DFT results

Within Boltzmann equation in r²SCAN+rVV10, ZnBe3Te4 (P-43m) is found to have a r2SCAN BTE coherent share of κ_lat at 300 K of 1.00 %, an anisotropy factor κ_lat(max)/κ_lat(min) at T = 300 K from the BTE with the r2SCAN meta-GGA of 1.00, a κ_lat along the lowest-conductivity axis (T = 300 K, r2SCAN+rVV10) of 26.1 W/mK, an average relative linewidth ⟨Γ/ω⟩ at 300 K from the r2SCAN phonon Boltzmann equation of 0.40 % and a κ_l,avg (300 K, phonon BTE, r2SCAN) of 26.14 W/mK.
Within Boltzmann equation in r²SCAN, SrIn2As2 (P2/m) is found to have a r2SCAN BTE coherent share of κ_lat at 300 K of 5.63 %, an anisotropy factor κ_lat(max)/κ_lat(min) at T = 300 K from the BTE with the r2SCAN meta-GGA of 1.64, a smallest principal value of the lattice thermal conductivity tensor at 300 K from the Boltzmann transport equation with r²SCAN of 2.22 W/mK, an average relative linewidth ⟨Γ/ω⟩ at 300 K from the r2SCAN phonon Boltzmann equation of 1.23 % and a κ_l,avg (300 K, phonon BTE, r2SCAN) of 2.86 W/mK.
AgZnGaSe3 (Cm) was studied in Boltzmann equation in r²SCAN+rVV10, where its r2SCAN BTE coherent share of κ_lat at 300 K equals 5.62 %, its anisotropy factor κ_lat(max)/κ_lat(min) at T = 300 K from the BTE with the r2SCAN meta-GGA equals 1.59, its smallest principal value of the lattice thermal conductivity tensor at 300 K from the Boltzmann transport equation with r²SCAN equals 1.47 W/mK, its average relative linewidth ⟨Γ/ω⟩ at 300 K from the r2SCAN phonon Boltzmann equation equals 3.37 % and its κ_l,avg (300 K, phonon BTE, r2SCAN) equals 1.84 W/mK.
half-Heusler titanium nickel tin was studied in Boltzmann equation in r²SCAN, where its r2SCAN BTE coherent share of κ_lat at 300 K equals 0.48 %, its anisotropy factor κ_lat(max)/κ_lat(min) at T = 300 K from the BTE with the r2SCAN meta-GGA equals 1.00, its smallest principal value of the lattice thermal conductivity tensor at 300 K from the Boltzmann transport equation with r²SCAN equals 17.69 W/mK, its average relative linewidth ⟨Γ/ω⟩ at 300 K from the r2SCAN phonon Boltzmann equation equals 0.57 % and its average lattice thermal conductivity at 300 K (r2SCAN) equals 17.69 W/mK. In the lab, TiNiSn (F-43m) shows a thermal conductivity of 8 W/(m K) (half-Heusler, polycrystal, 298 K, approximate, total, arc melted and annealed, steady state).
Within Boltzmann equation in r²SCAN+rVV10, ordered Sn0.375Ge0.5Si0.125 (Pmn21) is found to have a r2SCAN BTE coherent share of κ_lat at 300 K of 0.00 % and an average relative linewidth ⟨Γ/ω⟩ at 300 K from the r2SCAN phonon Boltzmann equation of 0.40 %.
CdSb2 (I4122) was studied in Boltzmann equation in r²SCAN+rVV10, where its r2SCAN BTE coherent share of κ_lat at 300 K equals 5.14 %, its lattice thermal conductivity anisotropy κ_max/κ_min at 300 K (dispersion-corrected r2SCAN) equals 1.89, its κ_lat along the lowest-conductivity axis (T = 300 K, r2SCAN+rVV10) equals 1.34 W/mK, its r2SCAN+vdW average phonon linewidth-to-frequency ratio at 300 K equals 3.1 % and its κ_l,avg (300 K, phonon BTE, r2SCAN) equals 1.73 W/mK.